Q: What does r²SCAN give for La2MgRh4Si3 in P-4m2?
A: The La-site Vzz is -6.39 ×10²¹ V/m², the La-site field-gradient asymmetry parameter is 0.79, the magnitude of e²qQ/h at the La site is 31.8 MHz, the highest La NQR frequency is 6.37 MHz, the Mg-site Vzz is 0.59 ×10²¹ V/m² and the Mg-site field-gradient asymmetry parameter is 0.00.

Q: What does r²SCAN give for LaPd2CuGa2 in Cmmm?
A: The La-site Vzz is 5.30 ×10²¹ V/m², the La-site field-gradient asymmetry parameter is 0.02, the magnitude of e²qQ/h at the La site is 26.4 MHz, the highest La NQR frequency is 5.66 MHz, the Pd-site Vzz is 3.72 ×10²¹ V/m² and the Pd-site field-gradient asymmetry parameter is 0.91.

Q: What does r²SCAN give for TiCu4ZnAl2 in I41/amd?
A: The Al-site Vzz is -2.08 ×10²¹ V/m², the Al-site field-gradient asymmetry parameter is 0.83, the magnitude of e²qQ/h at the Al site is 7.37 MHz and the highest Al NQR frequency is 2.01 MHz.

Task: estimate the r2SCAN+rVV10 result for K5AgI6 in C2/m.
Answer: Ag-site Vzz -0.86 ×10²¹ V/m² and Ag-site field-gradient asymmetry parameter 0.09

Q: What does r²SCAN give for La6FeIn2 in P-62m?
A: The Fe-site Vzz is -6.24 ×10²¹ V/m², the Fe-site field-gradient asymmetry parameter is 0.12, the In-site Vzz is 2.05 ×10²¹ V/m², the In-site field-gradient asymmetry parameter is 0.10, the magnitude of e²qQ/h at the In site is 38.4 MHz and the highest In NQR frequency is 6.39 MHz.

Task: estimate the r²SCAN result for SmCr4Al8 in I4/mmm.
Answer: Cr-site Vzz -3.09 ×10²¹ V/m², Cr-site field-gradient asymmetry parameter 0.37, magnitude of e²qQ/h at the Cr site 11.2 MHz and highest Cr NQR frequency 5.73 MHz

Task: estimate the r2SCAN+U result for Ra2MnSi2O7 in P-421m.
Answer: Si-site Vzz 3.30 ×10²¹ V/m² and Si-site field-gradient asymmetry parameter 0.72

Q: What does r2SCAN+rVV10 give for TlP15 in P-1?
A: The Tl-site Vzz is -9.13 ×10²¹ V/m² and the Tl-site field-gradient asymmetry parameter is 0.41.

Q: What does r2SCAN+rVV10 give for ScCl5 in P2/m?
A: The Sc-site Vzz is 1.52 ×10²¹ V/m², the Sc-site field-gradient asymmetry parameter is 0.94, the magnitude of e²qQ/h at the Sc site is 8.08 MHz and the highest Sc NQR frequency is 1.57 MHz.

Q: What does r²SCAN give for Ag4Ga5Al in P2/m?
A: The Al-site Vzz is -0.54 ×10²¹ V/m², the Al-site field-gradient asymmetry parameter is 0.09, the magnitude of e²qQ/h at the Al site is 1.90 MHz and the highest Al NQR frequency is 0.569 MHz.

Task: estimate the r²SCAN result for Gd3Mg3HgIn2 in P-62m.
Answer: Gd-site Vzz -9.79 ×10²¹ V/m², Gd-site field-gradient asymmetry parameter 0.86, magnitude of e²qQ/h at the Gd site 301 MHz, highest Gd NQR frequency 168 MHz, Mg-site Vzz 0.12 ×10²¹ V/m² and Mg-site field-gradient asymmetry parameter 0.87

Task: estimate the r2SCAN+rVV10 result for La3MgAlSe7 in P63.
Answer: La-site Vzz -8.38 ×10²¹ V/m², La-site field-gradient asymmetry parameter 0.91, magnitude of e²qQ/h at the La site 41.8 MHz, highest La NQR frequency 8.15 MHz, Mg-site Vzz -0.041 ×10²¹ V/m² and Mg-site field-gradient asymmetry parameter 0.00

Q: What does r2SCAN+rVV10 give for C15H6BrF4N in P-1?
A: The N-site Vzz is -7.76 ×10²¹ V/m², the N-site field-gradient asymmetry parameter is 0.15, the magnitude of e²qQ/h at the N site is 3.84 MHz, the highest N NQR frequency is 3.03 MHz, the Br-site Vzz is 84.7 ×10²¹ V/m² and the Br-site field-gradient asymmetry parameter is 0.13.

Q: What does r2SCAN+rVV10 give for RbKPaBr6 in P-31c?
A: The Rb-site Vzz is 1.61 ×10²¹ V/m², the Rb-site field-gradient asymmetry parameter is 0.00, the magnitude of e²qQ/h at the Rb site is 5.19 MHz, the highest Rb NQR frequency is 2.60 MHz, the K-site Vzz is 0.66 ×10²¹ V/m² and the K-site field-gradient asymmetry parameter is 0.00.

Q: What does r2SCAN+rVV10 give for CsLaSiS4 in P21/m?
A: The Cs-site Vzz is 6.37 ×10²¹ V/m², the Cs-site field-gradient asymmetry parameter is 0.32, the magnitude of e²qQ/h at the Cs site is 0.528 MHz, the highest Cs NQR frequency is 0.112 MHz, the La-site Vzz is -8.98 ×10²¹ V/m² and the La-site field-gradient asymmetry parameter is 0.96.

Q: What does r2SCAN+U+rVV10 give for RbAgMoCl6 in P312?
A: The Rb-site Vzz is -2.66 ×10²¹ V/m², the Rb-site field-gradient asymmetry parameter is 0.00, the magnitude of e²qQ/h at the Rb site is 8.59 MHz, the highest Rb NQR frequency is 4.30 MHz, the Ag-site Vzz is 2.57 ×10²¹ V/m² and the Ag-site field-gradient asymmetry parameter is 0.00.

Q: What does r²SCAN give for Zr2Nb4Au3C3 in C2/c?
A: The Zr-site Vzz is 4.71 ×10²¹ V/m², the Zr-site field-gradient asymmetry parameter is 0.31, the magnitude of e²qQ/h at the Zr site is 20.0 MHz and the highest Zr NQR frequency is 5.91 MHz.

Q: What does r²SCAN give for Mg3In4Ga2 in C2/c?
A: The Ga-site Vzz is -6.20 ×10²¹ V/m², the Ga-site field-gradient asymmetry parameter is 0.65, the magnitude of e²qQ/h at the Ga site is 25.6 MHz and the highest Ga NQR frequency is 13.7 MHz.

Q: What does r2SCAN+rVV10 give for CsK2InAs2 in Ibam?
A: The As-site Vzz is -14.9 ×10²¹ V/m², the As-site field-gradient asymmetry parameter is 0.35, the magnitude of e²qQ/h at the As site is 112 MHz and the highest As NQR frequency is 57.2 MHz.

Q: What does r²SCAN give for Y(SeO3)2 in P21/c?
A: The Y-site Vzz is -4.76 ×10²¹ V/m² and the Y-site field-gradient asymmetry parameter is 0.86.

Task: estimate the r²SCAN result for ErZnAl in P63/mmc.
Answer: Zn-site Vzz 5.69 ×10²¹ V/m², Zn-site field-gradient asymmetry parameter 0.00, magnitude of e²qQ/h at the Zn site 16.8 MHz, highest Zn NQR frequency 5.04 MHz, Al-site Vzz 2.36 ×10²¹ V/m² and Al-site field-gradient asymmetry parameter 0.00

Task: estimate the r2SCAN+U result for Cs3VF6 in P21/c.
Answer: V-site Vzz 8.54 ×10²¹ V/m², V-site field-gradient asymmetry parameter 0.06, magnitude of e²qQ/h at the V site 10.7 MHz and highest V NQR frequency 2.30 MHz

Task: estimate the r²SCAN result for HfZrZnAl in I-4m2.
Answer: Hf-site Vzz 10.2 ×10²¹ V/m², Hf-site field-gradient asymmetry parameter 0.00, magnitude of e²qQ/h at the Hf site 832 MHz, highest Hf NQR frequency 178 MHz, Zr-site Vzz 3.80 ×10²¹ V/m² and Zr-site field-gradient asymmetry parameter 0.00

Task: estimate the r²SCAN result for TaCo3B2 in P6/mmm.
Answer: Ta-site Vzz -19.1 ×10²¹ V/m², Ta-site field-gradient asymmetry parameter 0.00, magnitude of e²qQ/h at the Ta site 1464 MHz, highest Ta NQR frequency 314 MHz, Co-site Vzz -0.26 ×10²¹ V/m² and Co-site field-gradient asymmetry parameter 0.77